Calculated properties

EuInN (P4/nmm) by r²SCAN -> average volume per atom 19.2 Å3/atom
cubic sodium hexafluoroarsenate(V) (Fm-3m, cubic) by r²SCAN -> average volume per atom 16.1 Å3/atom
CaZn2N2 (P-3m1) by r²SCAN -> average volume per atom 12.3 Å3/atom
monoclinic rubidium mercury manganese bromide Rb2HgMnBr6 (C2/m, monoclinic) by r2SCAN+U+rVV10 -> average volume per atom 31.2 Å3/atom
hexagonal Li10N3Br (P-6m2, hexagonal), under biaxial strain of +2% in the (0001) plane by MACE-MPA-0+D3(BJ) (machine-learned potential) -> average volume per atom 12.8 Å3/atom
monoclinic Cu5Sn intermetallic (C2, monoclinic) by PET-OMAD-S (machine-learned potential) -> average volume per atom 13.0 Å3/atom
orthorhombic Nb4Co3Ni intermetallic (Amm2, orthorhombic) by GGA-PBEsol -> average volume per atom 13.8 Å3/atom
monoclinic rubidium calcium protactinium telluride Rb3Ca2PaTe6 (C2/m, monoclinic) by r2SCAN+rVV10 -> average volume per atom 37.8 Å3/atom
tetragonal MnFeRhGa intermetallic (P-4m2, tetragonal) by r²SCAN -> average volume per atom 13.3 Å3/atom
orthorhombic Mg6Pb2Se4Te3S (Fmm2, orthorhombic), under biaxial strain of -3% in the (001) plane by r²SCAN -> average volume per atom 30.5 Å3/atom
orthorhombic Ca3PdZn2 intermetallic (Pnma, orthorhombic) by r²SCAN -> average volume per atom 26.0 Å3/atom
Cd2InAl3O8 (R-3m) by LDA -> average volume per atom 11.0 Å3/atom